We ran r2SCAN on ordered Hf0.5Ti0.5O2 (P21) and found that its conventional cell volume is 122.8 Å³ and its number of atoms in the cell is 12.
We ran CHGNet 0.3.0 (machine-learned potential) on Ir2PdNiSi4 (Pm) and found that its conventional cell volume is 113.0 Å³ and its number of atoms in the cell is 8.